| Crystal | Theory | Remark | φ$_{Bn}$ [eV] | φ$_{Bp}$ [eV] |
|---|---|---|---|---|
| hexagonal Ti(0001) deposited on cubic C(100), lattice match 3 | r²SCAN+rVV10 with HSE06 band edges | this method failed a lab check: a barrier's change between two metals on one substrate | 3.71 | 1.59 |
| YPd$_{3}$/ZnO(000$\bar{1}$) metal-semiconductor junction | r²SCAN with HSE06 band edges | this method failed its lab check | 0.01 | 2.49 |
| β-Mo$_{2}$N(001) deposited on cubic SrTiO$_{3}$(100) | r²SCAN+rVV10 with HSE06 band edges | this method failed a lab check: a barrier's change between two metals on one substrate | 0.200 | 3.14 |
| P-6m2 TaN(10-10) on I-42m Cu2HgSiTe4(001) | r²SCAN+rVV10 with HSE06 band edges | this method failed a lab check: a barrier's change between two metals on one substrate | 0.624 | 0.0695 |